Simulation summary

PtHg2 [P4/mmm] / PBEsol / near-Fermi-level density of states (DOS, window half-width ≈ 0.2 eV) 0.298 states/eV per atom / average band velocity magnitude at EF 10.33 10⁵ m/s / Voigt–Reuss–Hill shear modulus 31.53 GPa / Hill-averaged Young's modulus 86.08 GPa / elastic stiffness c11 166.9 GPa / elastic stiffness c12 39.82 GPa
alpha′-Ag3In [Pm-3m], at 2.5 GPa / rev-vdW-DF2 (remark: doubtful) / near-Fermi-level density of states (DOS, window half-width ≈ 0.2 eV) 0.286 states/eV per atom
Al5Cu [P2/m] / PBEsol / near-Fermi-level density of states (DOS, window half-width ≈ 0.2 eV) 0.384 states/eV per atom / direction-averaged Drude plasma frequency 9.460 eV / ⟨ρλ⟩ (orientational average) 6.867 10⁻¹⁶ Ω m²
AlCu [P6_3/mmc], on the lattice of AgAl / WC / near-Fermi-level density of states (DOS, window half-width ≈ 0.2 eV) 0.369 states/eV per atom / average band velocity magnitude at EF 7.767 10⁵ m/s